First-principles data

When AgZn2WO6 in P1 is calculated with r²SCAN, the 2p orbital population per O atom (occupied states) is 5.0 and the occupied O 2p band centre relative to the VBM is -3.43 eV.